Calculated properties

We ran GGA-PBE on Hg1 Np1 in P4/mmm, No. 123 and found that its maximum local magnetic moment is 3.99 Bohr magnetons, its magnetic polarization J is 0.00 T, its magnitude of the spin polarization at the Fermi level is 0.0 % and its energy change from FM to the most stable non-FM ordering is -30.8 meV per magnetic atom.
When C1 Hf1 N1 Zr1 in P4/mmm, No. 123 is calculated with r²SCAN, the elastic constant C13 is 112.5 GPa, the elastic constant C33 is 552.6 GPa, the elastic constant C44 is 183.1 GPa, the Poisson's ratio (Hill) is 0.197, the polycrystalline P-wave velocity is 7.195 km s⁻¹ and the vt (polycrystal) is 4.418 km s⁻¹.